Calculated properties

P42/mnm RuO2(110) on P21/c La2SiO5(010) by r2SCAN+rVV10 with HSE06 band edges (remark: this method failed a lab check: a barrier's change between two metals on one substrate) -> electron barrier 4.08 eV, hole barrier 2.16 eV
RhO2/Ge(110) Schottky contact by r2SCAN with HSE06 band edges (remark: this method failed its lab check) -> electron barrier 0.81 eV, hole barrier -0.16 eV
TiB(001) (Pnma)/Ca4Al6O13(100) (I-43m) by r2SCAN+rVV10 with HSE06 band edges (remark: this method failed a lab check: a barrier's change between two metals on one substrate) -> electron barrier 0.789 eV, hole barrier 4.81 eV
La/InAs(110) Schottky contact by r2SCAN with HSE06 band edges (remark: this method failed a lab check: a barrier's change between two contacts on one III–V crystal; this method failed a lab check: a barrier's change between two nitrides or other such compounds on Si or Ge) -> electron barrier -0.623 eV, hole barrier 0.873 eV
Na(110) (Im-3m)/HfZrO4(001) (P2_1) [ferroelectric hafnia (100)] by r2SCAN+rVV10 with HSE06 band edges (remark: this method failed a lab check: a barrier's change between two metals on one substrate) -> electron barrier 1.03 eV, hole barrier 4.69 eV
Ni(001)–sinoite-type Si2N2O(010) interface by r2SCAN+rVV10 with HSE06 band edges -> electron barrier 4.12 eV
TiN(100) (Fm-3m)/CaMgC2O6(21-34) (R-3) by r2SCAN+rVV10 with HSE06 band edges (remark: this method failed a lab check: a barrier's change between two metals on one substrate) -> electron barrier 1.70 eV, hole barrier 5.50 eV
ErAs/CdZnTe2(001) Schottky contact by r2SCAN with HSE06 band edges (remark: this method failed a lab check: a barrier's change between two contacts on one III–V crystal; this method failed a lab check: a barrier's change between two nitrides or other such compounds on Si or Ge; 4f levels left out) -> electron barrier 1.35 eV, hole barrier 0.13 eV
W(111) (Pm-3n)/InSe(0001) (R3m) by r2SCAN+rVV10 with HSE06 band edges (remark: this method failed a lab check: a barrier's change between two metals on one substrate) -> electron barrier 0.73 eV, hole barrier 0.39 eV
Ho on ZnSe(001) by r2SCAN with HSE06 band edges (remark: this method failed a lab check: a barrier's change between two contacts on one III–V crystal; this method failed a lab check: a barrier's change between two nitrides or other such compounds on Si or Ge; 4f levels left out) -> electron barrier 0.0916 eV, hole barrier 2.20 eV
Al_Si at the Ti5Si3(10-11)/Si(001) interface, 1.69×10¹⁴ per cm² by r2SCAN (remark: another sort of site lies lower; a nearly equal site gives another shift; an idealized interface; this method failed its lab check) -> electron barrier 0.50 eV, hole barrier 0.28 eV
Fm-3m Ni(100) on R-3c Al2O3(01-12), fit 2 by r2SCAN+rVV10 with HSE06 band edges (remark: this method failed a lab check: a barrier's change between two metals on one substrate) -> electron barrier 4.10 eV, hole barrier 4.10 eV; vs experiment: Ni on Al2O3 (amorphous): Schottky barrier for electrons 3.5 eV (ALD film on (100) Si, not crystallized, internal photoemission)